DFT results

We ran HSE06 on Au2 Ba1 Ga1 Mg1 [I-4m2] and found that its cell volume V (Z = 2) is 243.4 Å³.
When Mn3(PO4)2 (manganese(II) phosphate) [P21/c] is calculated with r2SCAN+U, the cell volume V (26 atoms) is 351.0 Å³.
We ran PBEsol on Ac1 Hf2 K1 O6 [Pmn21] and found that its cell volume V is 276.8 Å³ and its number of atoms in the cell is 20.
We ran PBEsol on As1 Os1 Zr1 [P-62m] and found that its unit cell volume is 146.2 Å³, its number of atoms in the cell is 9 and its volume per atom is 16.25 Å³.